DFT results

MoW2N6 [C222, No. 21], at 0.5 gigapascals; DFT-r2SCAN; longest distance from Mo to its first shell of neighbours 1.833 Å; change in volume -0.456 %
MoCo5Pt6 [Immm, No. 71], at 4 gigapascals; DFT-PBEsol; longest distance from Mo to its first shell of neighbours 2.662 Å; change in volume -1.470 %
Pt2Mo-type MoNi2; DFT-r2SCAN; longest distance from Mo to its first shell of neighbours 2.596 Å